Computed values

formula	functional	remark	result
NbPt2–ZnO(10-10) interface	r2SCAN with HSE06 band edges	this method failed its lab check	Ec − EF at the interface 0.08 eV; EF − Ev at the interface 2.42 eV
In(101)/single-layer MoSe2 junction	r2SCAN+rVV10 with HSE06 band edges	this method failed a lab check: a barrier's change between two contacts, against spectra	Ec − EF at the interface 0.356 eV; EF − Ev at the interface 1.45 eV
BaAl2Te4(100) [P4/nbm] contacted by Pt(100) [Fm-3m]	r2SCAN+rVV10 with HSE06 band edges	this method failed a lab check: a barrier's change between two metals on one substrate	Ec − EF at the interface 0.987 eV; EF − Ev at the interface 1.03 eV
InSe(0001) [R3m] contacted by Mg(0001) [P63/mmc]	r2SCAN+rVV10 with HSE06 band edges	this method failed a lab check: a barrier's change between two metals on one substrate	Ec − EF at the interface -0.304 eV; EF − Ev at the interface 1.43 eV
PbZrO3(011) [Pbam] contacted by Mo2C(101) [Pbcn]	r2SCAN+rVV10 with HSE06 band edges	this method failed a lab check: a barrier's change between two metals on one substrate	Ec − EF at the interface 1.01 eV; EF − Ev at the interface 2.53 eV
RbMnF3(110) [Pm-3m] contacted by FeNi3(110) [Pm-3m]	r2SCAN+rVV10 with HSE06 band edges	this method failed a lab check: a barrier's change between two metals on one substrate	Ec − EF at the interface 3.52 eV; EF − Ev at the interface 1.97 eV
CaCN2(01-12) [R-3m] contacted by ZrSiS(001) [P4/nmm]	r2SCAN+rVV10 with HSE06 band edges	this method failed a lab check: a barrier's change between two metals on one substrate	Ec − EF at the interface 3.08 eV; EF − Ev at the interface 1.77 eV
Sr–AlP(110) interface	r2SCAN with HSE06 band edges	this method failed a lab check: a barrier's change between two contacts on one III–V crystal; this method failed a lab check: a barrier's change between two nitrides or other such compounds on Si or Ge	Ec − EF at the interface 0.303 eV; EF − Ev at the interface 1.96 eV
monolayer GaTe on Pd(100)	r2SCAN+rVV10 with HSE06 band edges	this method failed a lab check: a barrier's change between two contacts, against spectra	Ec − EF at the interface 0.974 eV; EF − Ev at the interface 1.148 eV
Fm-3m Pt(100) on Pnma CaSnO3(010)	r2SCAN+rVV10 with HSE06 band edges	this method failed a lab check: a barrier's change between two metals on one substrate	Ec − EF at the interface 1.76 eV; EF − Ev at the interface 2.45 eV
Ca on InAs(110)	r2SCAN with HSE06 band edges	this method failed a lab check: a barrier's change between two contacts on one III–V crystal; this method failed a lab check: a barrier's change between two nitrides or other such compounds on Si or Ge	Ec − EF at the interface -0.35 eV; EF − Ev at the interface 0.60 eV
Re3B on GaN(10-10)	r2SCAN with HSE06 band edges	this method failed its lab check	Ec − EF at the interface 0.91 eV; EF − Ev at the interface 2.24 eV
CoSi2–Si(111) interface, with In segregated at the interface	r2SCAN with HSE06 band edges	this method failed its lab check	Ec − EF at the interface 0.60 eV; EF − Ev at the interface 0.52 eV
Nb2O5(111) [C2/c] contacted by Nb3Al2C(100) [P4132]	r2SCAN+rVV10 with HSE06 band edges	this method failed a lab check: a barrier's change between two metals on one substrate	Ec − EF at the interface 0.24 eV; EF − Ev at the interface 3.87 eV
Cu2O(110) [Pn-3m] contacted by YNi2(110) [Fd-3m]	r2SCAN+rVV10 with HSE06 band edges	this method failed a lab check: a barrier's change between two metals on one substrate	Ec − EF at the interface 0.495 eV; EF − Ev at the interface 1.46 eV
P-6m2 ZrTe(10-10) on R-3m CuCrO2(1-102)	r2SCAN+rVV10 with HSE06 band edges	this method failed a lab check: a barrier's change between two metals on one substrate	Ec − EF at the interface 2.03 eV; EF − Ev at the interface 1.23 eV
Fm-3m Au(110) on Ia-3d Y3Al5O12(110)	r2SCAN+rVV10 with HSE06 band edges	this method failed a lab check: a barrier's change between two metals on one substrate	Ec − EF at the interface 3.33 eV; EF − Ev at the interface 2.91 eV
CoSb3(110) [Im-3] contacted by Ta6S(001) [C2/c]	r2SCAN+rVV10 with HSE06 band edges	this method failed a lab check: a barrier's change between two metals on one substrate	Ec − EF at the interface 0.55 eV; EF − Ev at the interface 0.25 eV
SrTiO3(110) [Pm-3m] contacted by NbRu(101) [P4/mmm]	r2SCAN+rVV10 with HSE06 band edges	this method failed a lab check: a barrier's change between two metals on one substrate	Ec − EF at the interface 0.133 eV; EF − Ev at the interface 3.20 eV
Pm-3m PrMg(100) on P4mm BaTiO3(100)	r2SCAN+rVV10 with HSE06 band edges	this method failed a lab check: a barrier's change between two metals on one substrate; 4f levels left out	Ec − EF at the interface 0.11 eV; EF − Ev at the interface 3.17 eV
Ru(0001) in contact with rutile-type MgF2(100)	r2SCAN+rVV10 with HSE06 band edges	-	Ec − EF at the interface 3.23 eV
YRh–Si(111) interface	r2SCAN with HSE06 band edges	this method failed its lab check	Ec − EF at the interface 0.26 eV; EF − Ev at the interface 0.86 eV
Cr(110) in contact with rock salt-type ScN(001)	r2SCAN+rVV10 with HSE06 band edges	-	Ec − EF at the interface -0.58 eV
Co(0001) in contact with matlockite-type LaOBr(001)	r2SCAN+rVV10 with HSE06 band edges	-	Ec − EF at the interface 1.30 eV